First-principles data

| Crystal | Symmetry | Case | Method | Plasma energy of the free electrons [eV] |
|---|---|---|---|---|
| tetragonal KPd2Pb2 | I4/mmm | - | r2SCAN, from the optical spectrum | 4.46 |
| rhombohedral Mg2Pd3In3 | R-3m | - | r2SCAN, from the optical spectrum | 6.35 |
| hexagonal NbCrGe | P-62m | wavelength: 633, thickness: 10 | PBEsol, from the optical spectrum | 1.86 |
| tetragonal MnFeSn4 | I422 | - | r2SCAN, from the optical spectrum | 3.02 |
| orthorhombic Ca5Al2Bi6 | Pbam | - | r2SCAN, from the optical spectrum | 1.78 |
| Ca7ZrIrZn | Cmcm | wavelength: 633, thickness: 10 | r2SCAN, from the optical spectrum | 2.00 |
| Cu15O8 | R-3m | - | r2SCAN, from the optical spectrum | 1.33 |
| orthorhombic Ho3AsSeS | Imm2 | - | r2SCAN+rVV10, from the optical spectrum | 5.41 |